First-principles data

formula  symmetry  case  method  result
delta′-NbN  P63/mmc  Cd substituting for Nb, 1 in 18  r²SCAN  N(E) within ~0.4 eV of EF 0.262 states/eV per atom
ZrTi3B2  P-1  +1.5% biaxial strain in the (100) plane  r2SCAN+D3(BJ)-ATM  N(E) within ~0.4 eV of EF 0.708 states/eV per atom; energy relative to the unstrained structure 6.528 meV atom⁻¹; ⟨σ∥⟩ (tension positive) 4.853 GPa
MoSi₇C₈  I-4m2  silicon-site antimony (Sb_Si) (site 1 of 2), 1 out of 14  r²SCAN  N(E) within ~0.4 eV of EF 0.168 states/eV per atom; near-EF spin polarization -3.79 %; net μ_spin per cell 4.101 μ_B; highest spin moment of any atom 1.118 μ_B
V₈CrMo₃  C2/m  -  HSEsol  N(E) within ~0.4 eV of EF 0.862 states/eV per atom
ZrNbAl  I4/mmm  -  AM05  N(E) within ~0.4 eV of EF 0.840 states/eV per atom
AuBiOS  Cmme  bismuth-site magnesium (Mg_Bi), 1 out of 8  PBEsol  N(E) within ~0.4 eV of EF 0.129 states/eV per atom
Na₄TcO₅  I4  neutral oxygen vacancy defect (v_O) (5-fold site), 30-atom host supercell  HSE06  N(E) within ~0.4 eV of EF 0.348 states/eV per atom
MoReS₃Te  Pm  molybdenum-site bismuth (Bi_Mo) (3-fold site), 1 out of 4  r²SCAN  N(E) within ~0.4 eV of EF 0.374 states/eV per atom
MgAlB₄  P6/mmm  (1+1) SL  r2SCAN+rVV10  N(E) within ~0.4 eV of EF 0.106 states/eV per atom
V₁₄MoIr  P4/mmm  neutral vanadium vacancy defect (Va_V) (site 1 of 5), 32-atom host supercell  HSE06  N(E) within ~0.4 eV of EF 0.947 states/eV per atom
Pd₅SnSi  P4/mmm  -  optB88-vdW  N(E) within ~0.4 eV of EF 0.210 states/eV per atom
Ca2PtRhSi2  P-4m2  1 + 1 superlattice  LAK  N(E) within ~0.4 eV of EF 0.521 states/eV per atom